Simulation summary

Calculations on Zn2Se3O (space group Pn-3m, No. 224) with DFT-LDA yield a unit-cell volume of 214.7 Å³, a number of atoms in the cell of 12 and a volume per atom of 17.89 Å³. Calculations on 2H-GaP with revPBE+D3(BJ) yield a volume of the unit cell of 81.49 Å³ and a number of atoms in the cell of 4. Calculations on Cs2ZnGe3Se8 (space group P212121) with revPBE+D3 yield a unit-cell volume of 1637 Å³ and a number of formula units Z of 4. With AM05, we obtain for Cu2CaGe2 (space group I4/mmm, No. 139) a volume of the unit cell (10 atoms) of 169.5 Å³.